DFT results

With r2SCAN, we obtain for Mg2Rh12P7 (P-6) a resistivity × MFP, worst axis of 54.8 ×10⁻¹⁶ Ω m². Calculations on PrAu2Al2 (P4/nmm, #129) with r2SCAN yield a resistivity × MFP, worst axis of 19.8 ×10⁻¹⁶ Ω m². Calculations on BaCa5Mg6 (Cmmm, #65) with r2SCAN yield a resistivity × MFP, worst axis of 21.7 ×10⁻¹⁶ Ω m². Calculations on Sc6GeSe2S3 (C2/m, #12) with r2SCAN yield a resistivity × MFP, worst axis of 19.1 ×10⁻¹⁶ Ω m². Calculations on HfNbSi (P4/nmm, #129) with r2SCAN yield a resistivity × MFP, worst axis of 23.6 ×10⁻¹⁶ Ω m². With r2SCAN, we obtain for CrFeAl (I4mm, #107) a resistivity × MFP, worst axis of 22.5 ×10⁻¹⁶ Ω m². With r2SCAN, we obtain for BaPd6Ag6 (Immm) a resistivity × MFP, worst axis of 23.7 ×10⁻¹⁶ Ω m². With r2SCAN, we obtain for CaCo4Zn8 (I4/mmm, #139) a resistivity × MFP, worst axis of 23.4 ×10⁻¹⁶ Ω m² and a degree of transport spin polarisation of 68 %. Calculations on Sc3As (Cmcm, #63) with r2SCAN yield a resistivity × MFP, worst axis of 83.0 ×10⁻¹⁶ Ω m². With r2SCAN, we obtain for ZrCo6Ga5 (Cmmm, #65) a resistivity × MFP, worst axis of 50.9 ×10⁻¹⁶ Ω m². With r2SCAN, we obtain for Ag2SnBi (P4/mmm, #123) a resistivity × MFP, worst axis of 14.2 ×10⁻¹⁶ Ω m². With r2SCAN, we obtain for CrRh4CuAl2 (P4/mmm, #123) a resistivity × MFP, worst axis of 22.1 ×10⁻¹⁶ Ω m². Calculations on Ni9Ga2As (P4/mmm) with r2SCAN yield a resistivity × MFP, worst axis of 153 ×10⁻¹⁶ Ω m². With r2SCAN, we obtain for FeNi5Al2 (Pbam, #55) a resistivity × MFP, worst axis of 20.4 ×10⁻¹⁶ Ω m² and a degree of transport spin polarisation of 44 %. With r2SCAN, we obtain for BaLaSn3 (Cmcm) a resistivity × MFP, worst axis of 89.2 ×10⁻¹⁶ Ω m². Calculations on perovskite CaRhO3 with r2SCAN yield a resistivity × MFP, worst axis of 40.4 ×10⁻¹⁶ Ω m² and a degree of transport spin polarisation of -100 %. Calculations on MnCo2Ni5 (Fmm2, #42) with r2SCAN yield a resistivity × MFP, worst axis of 11.5 ×10⁻¹⁶ Ω m² and a degree of transport spin polarisation of 77 %. With r2SCAN, we obtain for CeIr2Si (I4_1/amd, #141) a resistivity × MFP, worst axis of 122 ×10⁻¹⁶ Ω m². With r2SCAN+rVV10, we obtain for Rb2Pa2UTe6 (C2/m, #12) a resistivity × MFP, worst axis of 692 ×10⁻¹⁶ Ω m² and a degree of transport spin polarisation of 100 %. With r2SCAN, we obtain for Sc2IrPtAl4 (Amm2, #38) a resistivity × MFP, worst axis of 16.8 ×10⁻¹⁶ Ω m². Calculations on Cr2NiIr9 (P4/mmm) with r2SCAN yield a resistivity × MFP, worst axis of 10.4 ×10⁻¹⁶ Ω m² and a degree of transport spin polarisation of 29 %. Calculations on SrAu9Bi2 (R-3m) with r2SCAN yield a resistivity × MFP, worst axis of 21.6 ×10⁻¹⁶ Ω m². Calculations on CaNiCu (Cm, #8) with r2SCAN yield a resistivity × MFP, worst axis of 29.6 ×10⁻¹⁶ Ω m². Calculations on Mg7Al3 (C2/m, #12) with r2SCAN yield a resistivity × MFP, worst axis of 12.8 ×10⁻¹⁶ Ω m². Calculations on Y2In (Pnma, #62) with r2SCAN yield a resistivity × MFP, worst axis of 48.9 ×10⁻¹⁶ Ω m² and a degree of transport spin polarisation of -5 %. With r2SCAN, we obtain for Ba6PdAg2N (P21/c) a resistivity × MFP, worst axis of 50.2 ×10⁻¹⁶ Ω m². With r2SCAN, we obtain for RhPdZn2 (P4/mmm) a resistivity × MFP, worst axis of 15.0 ×10⁻¹⁶ Ω m². With r2SCAN, we obtain for La2Ru3 (Cmce, #64) a resistivity × MFP, worst axis of 140 ×10⁻¹⁶ Ω m². With r2SCAN, we obtain for La4PdCu (P4/mcc, #124) a resistivity × MFP, worst axis of 29.6 ×10⁻¹⁶ Ω m². Calculations on TiNbCP (P-6m2) with r2SCAN yield a resistivity × MFP, worst axis of 48.3 ×10⁻¹⁶ Ω m². With r2SCAN, we obtain for ZrPo (P6_3/mmc, #194) a resistivity × MFP, worst axis of 37.3 ×10⁻¹⁶ Ω m². Calculations on ScNiRhPd (Pmmm) with r2SCAN yield a resistivity × MFP, worst axis of 10.8 ×10⁻¹⁶ Ω m² and a degree of transport spin polarisation of -6 %.